Calculated properties

formula	space group	method	result
AgSbO3	Fd-3m	BLYP	volume of the conventional unit cell 1175 Å³; number of formula units Z 16
AgInS2	Ama2	DFT (r2SCAN)	volume of the conventional unit cell 790.1 Å³; number of formula units Z 8
CrMoCl6	P-31m	hybrid DFT (HSE06)	volume of the conventional unit cell (Z = 1) 253.8 Å³
Sc6CoCu	I4/mmm	DFT (r2SCAN)	volume of the conventional unit cell 335.0 Å³; number of atoms in the cell 16